Q: What does r²SCAN with spin–orbit coupling give for holes in Ba$_{2}$MgP$_{2}$ in Cmc2$_{1}$, No. 36?
A: The maximum PF/τ at 300 K is 5.6 ×10¹⁰ W/(m K² s), the maximum PF/τ at 600 K is 16 ×10¹⁰ W/(m K² s) and the maximum PF/τ at 900 K is 24 ×10¹⁰ W/(m K² s).

Q: What does r²SCAN with spin–orbit coupling give for holes in CsMgH$_{3}$ in R-3m, No. 166?
A: The maximum PF/τ at 300 K is 18 ×10¹⁰ W/(m K² s), the maximum PF/τ at 600 K is 36 ×10¹⁰ W/(m K² s) and the maximum PF/τ at 900 K is 44 ×10¹⁰ W/(m K² s).

Q: What does r²SCAN with spin–orbit coupling give for electrons in zincblende AlAs?
A: The maximum PF/τ at 300 K is 8.4 ×10¹⁰ W/(m K² s), the maximum PF/τ at 600 K is 23 ×10¹⁰ W/(m K² s) and the maximum PF/τ at 900 K is 47 ×10¹⁰ W/(m K² s).

Task: estimate the HSE06 with spin–orbit coupling result for holes in Ba(OH)$_{2}$·3H$_{2}$O in Pnma, No. 62 (remark: The holes are so heavy that they may hop rather than move in bands, which the calculation assumes).
Answer: maximum PF/τ at 300 K 7.6 ×10¹⁰ W/(m K² s), maximum PF/τ at 600 K 8.8 ×10¹⁰ W/(m K² s) and maximum PF/τ at 900 K 8.2 ×10¹⁰ W/(m K² s)

Task: estimate the r²SCAN with spin–orbit coupling result for electrons in LaScO$_{2}$S in P4mm, No. 99.
Answer: largest ratio of power factor to scattering time at 300 K with a thermopower of at least 100 μV/K in magnitude 7.9 ×10¹⁰ W/(m K² s)

Task: estimate the r²SCAN with spin–orbit coupling result for holes in Hg$_{3}$BeTe$_{4}$ in P-43m, No. 215 (remark: The undoped crystal's own electrons and holes change the coefficient by 10 μV/K or more up to 10¹⁹ per cm³ at 600 K and up to 10¹⁹ at 900 K, and the second set's often at heavier doping and lower temperature too. Those values, of which some even have their sign reversed, hang on the gap, and on giving electrons and holes the same relaxation time. r2SCAN usually makes a gap too narrow. HSE06 gives these bands a gap of 0.63 eV).
Answer: largest ratio of power factor to scattering time at 600 K with a thermopower of at least 100 μV/K in magnitude 18 ×10¹⁰ W/(m K² s)

Task: estimate the r²SCAN with spin–orbit coupling result for electrons in Cu$_{2}$MgTiSe$_{4}$ in I-42m, No. 121 (remark: The undoped crystal's own electrons and holes change the coefficient by 10 μV/K or more up to 10¹⁹ per cm³ at 900 K, and the second set's often at heavier doping and lower temperature too. Those values hang on the gap, and on giving electrons and holes the same relaxation time. r2SCAN usually makes a gap too narrow. HSE06 gives these bands a gap of 1.71 eV).
Answer: maximum PF/τ at 300 K 7.6 ×10¹⁰ W/(m K² s), maximum PF/τ at 600 K 20 ×10¹⁰ W/(m K² s) and maximum PF/τ at 900 K 28 ×10¹⁰ W/(m K² s)

Q: What does r²SCAN with spin–orbit coupling give for electrons in BaP$_{2}$ in P2$_{1}$/c, No. 14 (remark: The undoped crystal's own electrons and holes change the coefficient by 10 μV/K or more up to 10¹⁹ per cm³ at 900 K, and the second set's often at heavier doping and lower temperature too. Those values hang on the gap, and on giving electrons and holes the same relaxation time. r2SCAN usually makes a gap too narrow. HSE06 gives these bands a gap of 1.12 eV)?
A: The largest ratio of power factor to scattering time at 300 K with a thermopower of at least 100 μV/K in magnitude is 3.5 ×10¹⁰ W/(m K² s) and the largest ratio of power factor to scattering time at 600 K with a thermopower of at least 100 μV/K in magnitude is 11 ×10¹⁰ W/(m K² s).

Q: What does r²SCAN with spin–orbit coupling give for holes in zircon-type TbPO$_{4}$?
A: The maximum PF/τ at 300 K is 17 ×10¹⁰ W/(m K² s), the maximum PF/τ at 600 K is 47 ×10¹⁰ W/(m K² s) and the maximum PF/τ at 900 K is 63 ×10¹⁰ W/(m K² s).

Task: estimate the HSE06 with spin–orbit coupling result for electrons in CaZnPb in P6$_{3}$mc, No. 186.
Answer: maximum PF/τ at 300 K 8.3 ×10¹⁰ W/(m K² s), maximum PF/τ at 600 K 27 ×10¹⁰ W/(m K² s) and maximum PF/τ at 900 K 51 ×10¹⁰ W/(m K² s)

Q: What does r²SCAN with spin–orbit coupling give for electrons in In$_{2}$SiTe in I-42d, No. 122 (remark: The undoped crystal's own electrons and holes change the coefficient by 10 μV/K or more up to 10¹⁸ per cm³ at 900 K, and the second set's often at heavier doping and lower temperature too. Those values hang on the gap, and on giving electrons and holes the same relaxation time. r2SCAN usually makes a gap too narrow. HSE06 gives these bands a gap of 0.98 eV)?
A: The largest ratio of power factor to scattering time at 300 K with a thermopower of at least 100 μV/K in magnitude is 0.96 ×10¹⁰ W/(m K² s) and the largest ratio of power factor to scattering time at 600 K with a thermopower of at least 100 μV/K in magnitude is 42 ×10¹⁰ W/(m K² s).

Q: What does HSE06 with spin–orbit coupling give for electrons in delta-WO$_{3}$?
A: The maximum PF/τ at 300 K is 15 ×10¹⁰ W/(m K² s), the maximum PF/τ at 600 K is 30 ×10¹⁰ W/(m K² s) and the maximum PF/τ at 900 K is 45 ×10¹⁰ W/(m K² s).

Task: estimate the HSE06 with spin–orbit coupling result for electrons in Bi$_{3}$AsS$_{6}$ in Cmc2$_{1}$, No. 36.
Answer: maximum PF/τ at 300 K 14 ×10¹⁰ W/(m K² s), maximum PF/τ at 600 K 18 ×10¹⁰ W/(m K² s) and maximum PF/τ at 900 K 20 ×10¹⁰ W/(m K² s)

Task: estimate the r²SCAN with spin–orbit coupling result for holes in Y$_{4}$MgSe$_{7}$ in Cm, No. 8 (remark: The undoped crystal's own electrons and holes change the coefficient by 10 μV/K or more up to 10¹⁸ per cm³ at 900 K, and the second set's often at heavier doping and lower temperature too. Those values hang on the gap, and on giving electrons and holes the same relaxation time. r2SCAN usually makes a gap too narrow. HSE06 gives these bands a gap of 1.31 eV).
Answer: maximum PF/τ at 300 K 4.2 ×10¹⁰ W/(m K² s), maximum PF/τ at 600 K 11 ×10¹⁰ W/(m K² s) and maximum PF/τ at 900 K 18 ×10¹⁰ W/(m K² s)

Q: What does r²SCAN with spin–orbit coupling give for electrons in alpha-Na$_{2}$MgPb (remark: The undoped crystal's own electrons and holes change the coefficient by 10 μV/K or more up to 10²⁰ per cm³ at 300 K, up to 10²⁰ at 600 K and up to 10²⁰ at 900 K, and the second set's often at heavier doping and lower temperature too. Those values, of which some even have their sign reversed, hang on the overlap, and on giving electrons and holes the same relaxation time. r2SCAN can close a real gap. HSE06 gives these bands no gap)?
A: The largest ratio of power factor to scattering time at 900 K with a thermopower of at least 100 μV/K in magnitude is 49 ×10¹⁰ W/(m K² s).

Task: estimate the HSE06 with spin–orbit coupling result for electrons in Na$_{2}$SrP$_{4}$O$_{12}$ in P4/nbm, No. 125.
Answer: maximum PF/τ at 300 K 3.0 ×10¹⁰ W/(m K² s), maximum PF/τ at 600 K 8.2 ×10¹⁰ W/(m K² s) and maximum PF/τ at 900 K 16 ×10¹⁰ W/(m K² s)

Q: What does r²SCAN with spin–orbit coupling give for electrons in CuAuSe$_{4}$ in P2$_{1}$/m, No. 11 (remark: The undoped crystal's own electrons and holes change the coefficient by 10 μV/K or more up to 10¹⁸ per cm³ at 300 K, up to 10¹⁹ at 600 K and up to 10²⁰ at 900 K, and the second set's often at heavier doping and lower temperature too. Those values hang on the gap, and on giving electrons and holes the same relaxation time. r2SCAN usually makes a gap too narrow. HSE06 gives these bands a gap of 0.52 eV)?
A: The maximum PF/τ at 900 K is 25 ×10¹⁰ W/(m K² s).

Q: What does HSE06 with spin–orbit coupling give for electrons in GaTe in R3m, No. 160?
A: The maximum PF/τ at 300 K is 7.7 ×10¹⁰ W/(m K² s), the maximum PF/τ at 600 K is 24 ×10¹⁰ W/(m K² s) and the maximum PF/τ at 900 K is 49 ×10¹⁰ W/(m K² s).

Q: What does HSE06 with spin–orbit coupling give for electrons in BaAgScSe$_{2}$S in Cmcm, No. 63?
A: The maximum PF/τ at 300 K is 4.2 ×10¹⁰ W/(m K² s), the maximum PF/τ at 600 K is 13 ×10¹⁰ W/(m K² s) and the maximum PF/τ at 900 K is 24 ×10¹⁰ W/(m K² s).

Q: What does r²SCAN with spin–orbit coupling give for holes in rocksalt YAs (remark: The undoped crystal's own electrons and holes change the coefficient by 10 μV/K or more up to 10²⁰ per cm³ at 300 K, up to 10²⁰ at 600 K and up to 10²¹ at 900 K, and the second set's often at heavier doping and lower temperature too. Those values, of which some even have their sign reversed, hang on the overlap, and on giving electrons and holes the same relaxation time. r2SCAN can close a real gap. HSE06 gives these bands no gap)?
A: The maximum PF/τ at 300 K is 2.4 ×10¹⁰ W/(m K² s), the maximum PF/τ at 600 K is 7.5 ×10¹⁰ W/(m K² s) and the maximum PF/τ at 900 K is 13 ×10¹⁰ W/(m K² s).

Q: What does HSE06 with spin–orbit coupling give for electrons in rock-salt YN in Fm-3m?
A: The maximum PF/τ at 300 K is 9.4 ×10¹⁰ W/(m K² s), the maximum PF/τ at 600 K is 25 ×10¹⁰ W/(m K² s) and the maximum PF/τ at 900 K is 45 ×10¹⁰ W/(m K² s).

Q: What does HSE06 with spin–orbit coupling give for electrons in ZrS3 in P21/m?
A: The maximum PF/τ at 300 K is 7.3 ×10¹⁰ W/(m K² s), the maximum PF/τ at 600 K is 15 ×10¹⁰ W/(m K² s) and the maximum PF/τ at 900 K is 24 ×10¹⁰ W/(m K² s).

Q: What does HSE06 with spin–orbit coupling give for electrons in Y$_{2}$GeO$_{5}$ in P2$_{1}$/c, No. 14?
A: The maximum PF/τ at 300 K is 2.8 ×10¹⁰ W/(m K² s), the maximum PF/τ at 600 K is 7.7 ×10¹⁰ W/(m K² s) and the maximum PF/τ at 900 K is 14 ×10¹⁰ W/(m K² s).

Q: What does r²SCAN with spin–orbit coupling give for electrons in GeRuSe in Pmn2$_{1}$, No. 31 (remark: The undoped crystal's own electrons and holes change the coefficient by 10 μV/K or more up to 10¹⁸ per cm³ at 600 K and up to 10¹⁹ at 900 K, and the second set's often at heavier doping and lower temperature too. Those values hang on the gap, and on giving electrons and holes the same relaxation time. r2SCAN usually makes a gap too narrow. HSE06 gives these bands a gap of 1.10 eV)?
A: The maximum PF/τ at 300 K is 9.6 ×10¹⁰ W/(m K² s), the maximum PF/τ at 600 K is 27 ×10¹⁰ W/(m K² s) and the maximum PF/τ at 900 K is 53 ×10¹⁰ W/(m K² s).